With DFT (r2SCAN), we obtain for Cu₈Ge (I4/mmm) a r²SCAN fraction of the positive part of CTE(300 K) compensated by modes with γi < 0 of 0.00 %, an orientationally averaged coefficient of linear thermal expansion αL at 300 K from fully quasiharmonic r²SCAN calculations of 18.4 ×10⁻⁶ K⁻¹ and a mean linear CTE (300–1000 K) mismatch with 8 × 10⁻⁶/K (r2SCAN) of 9.17 ×10⁻⁶ K⁻¹.
With DFT (r2SCAN), we obtain for Zr₃Hf₂N₄ (P3̄m1) a r²SCAN fraction of the positive part of CTE(300 K) compensated by modes with γi < 0 of 2 %, an orientationally averaged coefficient of linear thermal expansion αL at 300 K from fully quasiharmonic r²SCAN calculations of 6.6 ×10⁻⁶ K⁻¹ and a thermal pressure slope ΔPth/ΔT from 300 to 1000 K (r2SCAN) of 4.91 MPa/K.